At the r2SCAN, with HSE06's ε∞ level, Mn2InCr3Se8 (space group R-3m) shows a highest zone-centre phonon wavenumber with the longitudinal-optical (LO) correction of 281 1/cm and a largest principal refractive index of 2.94.